First-principles data

AlFeNiTa in F-43m, #216, fixed TaFeIrAl cell by PBEsol+DMFT -> electronic heat capacity coefficient γ 16.888 mJ/(mol K²)